First-principles data

PET-OMat-S (machine-learned potential) predicts that BaCaAl₄O₈ (#6) has a mean atomic volume of 12 A^3/atom.
DFT-r2SCAN predicts that Mn₂VGe (#225) has an average Bader volume of Mn of 12.7 Å^3, an average Bader volume of V of 12.0 Å^3 and an average Bader volume of Ge of 18.3 Å^3.
r2SCAN+U+rVV10 predicts that Cu₃(SeO₃)₂I₂ (#12) has a closest Se–O contact distance of 1.67 angstrom, a closest Cu–O contact distance of 1.92 angstrom and a closest Cu–I contact distance of 2.57 angstrom.
PBEsol+D3(BJ) gives SrHg2InBi (C2/m) (+2% biaxial strain in the (010) plane) a DOS near E_F (about ±0.2 eV) of 0.306 states/eV per atom.
DFT-r2SCAN predicts that MAB phase manganese aluminium boride has a one-dimensional r.m.s. amplitude of vibration of manganese atoms at 298 K of 0.057 angstrom, a one-dimensional r.m.s. amplitude of vibration of aluminum atoms at 298 K of 0.066 angstrom and a one-dimensional r.m.s. amplitude of vibration of boron atoms at 298 K of 0.064 angstrom.
DFT-r2SCAN gives Ba2Pt6BAs (R-3m) a ħω_p of 1.98 eV, an rms band velocity at the Fermi level of 2.54 ×10⁵ m/s, a product of resistivity and mean free path of 37.0 ×10⁻¹⁶ Ω m², a smallest principal plasma frequency of 1.44 eV, a largest principal plasma frequency of 2.21 eV and a ρ_0λ along the best axis of 31.4 ×10⁻¹⁶ Ω m².
r2SCAN+rVV10 gives Tl₂PbHgI₆ (#1) an EFG V_zz (Pb) of 17.4 ×10²¹ V/m².
LAK gives molybdenum diboride (#141) (on the lattice of TaB2) a DOS near E_F (about ±0.2 eV) of 0.456 states/eV per atom.
r2SCAN+rVV10 predicts that P-3m1 PtTe2(0001) on P63/mmc Ta4AlC3(0001) has a separation work of 2.14 J m⁻², a shortest distance across the interface of 2.72 angstrom and a work function difference (PtTe₂ minus Ta₄AlC₃) of -0.410 eV.
DFT-r2SCAN predicts that Mg₄GaAl (#38) has a B_0 of 50 GPa.
r2SCAN shifted to the HSE06 gap gives Zn₅Se₄S (#156) an ordinary refractive index at 589 nm of 2.55 and a refractive index for 589 nm light polarised parallel to the c-axis of 2.57.
r2SCAN+rVV10 gives SrCoP (#129) a DOS(E_F) of 0.41 per eV per atom.
r2SCAN+rVV10 with HSE06 band edges predicts that the P2/c ScNbO₄ (010)/R3̄c TeO₃ (112̄0) interface, lattice match 2 has a valence band step from TeO₃ to ScNbO₄ of 0.476 eV and a conduction band step from TeO₃ to ScNbO₄ of 2.47 eV.
DFT-r2SCAN gives Li₂ScHfPd₂In₂ (#115) an EFG V_zz (Li) of 0.03 ×10²¹ V/m², an EFG V_zz (Sc) of 0.01 ×10²¹ V/m², an EFG V_zz (Hf) of -0.59 ×10²¹ V/m², a η_Q(Hf) of 0.00, an absolute value of the nuclear quadrupole coupling constant of hafnium of 48.2 MHz and a max. NQR freq. (Hf) of 10.3 MHz.
r2SCAN+rVV10 predicts that Ba₂Ca₂Sb₂Se (#139) has a K/μ of 1.61, a P-wave velocity V_P of 3.91 km/s, a shear wave velocity of 2.28 km/s, a v_m of 2.52 km/s, a characteristic Debye temperature Θ of 226 K and a minimum lattice thermal conductivity κ_min of 0.43 W m-1 K-1.
r2SCAN and r2SCAN+rVV10 gives Cs₄In₂S₅ (#2) an optical permittivity ε_opt of 3.81, an ionic dielectric constant of 5.40, a refractive index of 1.95, a birefringence δ of 0.124, a normal-incidence reflectivity from ε_∞ of 0.104 and an α_el of 43.5 Å³ per formula unit.
DFT-r2SCAN gives CaY2Mg9 (R-3m) a ħω_p of 3.55 eV, an rms band velocity at the Fermi level of 4.14 ×10⁵ m/s, a product of resistivity and mean free path of 17.6 ×10⁻¹⁶ Ω m², a smallest principal plasma frequency of 3.47 eV, a largest principal plasma frequency of 3.60 eV and a ρ_0λ along the best axis of 17.2 ×10⁻¹⁶ Ω m².
DFT-HSE06 predicts that Sn on Ga's site next to a vacancy of N in wurtzite GaN (P63mc) has an E_b (Sn_Ga⁺ + V_N⁺ ⇌ (Sn_Ga–V_N)²⁺, energy released on pairing) of 0.31 eV, an E_b (Sn_Ga⁺ + V_N⁰ ⇌ (Sn_Ga–V_N)⁺, energy released on pairing) of 0.90 eV and an E_b (Sn_Ga⁺ + V_N⁻ ⇌ (Sn_Ga–V_N)⁰, energy released on pairing) of 1.53 eV.
DFT-r2SCAN gives Zr2Pt9Sn (P4/mmm) a real part of the dielectric function at 633 nm of 16 and an imaginary part of the dielectric constant at a wavelength of 633 nm of 34.
DFT-r2SCAN gives Ni₂Pt₃Zn (100) (#123) (Ni₂Zn termination above 3 Pt) a work function of 4.1 eV.
DFT-r2SCAN predicts that CaCuIn₂ (#63) has a per cent change in a-axis length for a unit-cell volume change of 1 per cent of 0.22, a per cent change in b-axis length for a unit-cell volume change of 1 per cent of 0.45 and a Δc/c_0 in percent at a ΔV/V_0 of 1% of 0.33.
r2SCAN+rVV10 gives MgInGaTe₂Se₂ (#5) a B_0 of 33 GPa.
DFT-r2SCAN gives the (102) surface of NbRe2Rh5 (Pmmn) a work function of 4.5 eV.
r2SCAN+rVV10 gives R3m NiS(10-11) on Fdd2 PdF4(100) a shortest distance across the interface of 1.86 angstrom.